Computed values

According to r2SCAN, FeMnSr4N4 (Cm) has a magnetic moment per atom of 0.00 μB per atom.

According to r2SCAN, NiFeSi2 (R3) has a ρ of 6.57 g cm⁻³, an E_hull (compound itself excluded from the hull) of -12 meV/atom, an E_coh of 5.05 eV atom⁻¹ and a DOS at the Fermi level of 0.16 per eV per atom.